Calculated properties

double perovskite Ba2LuBiO6; PBEsol+D3(BJ); volume of the conventional unit cell (Z = 4) 609.9 Å³; volume per atom 15.25 Å³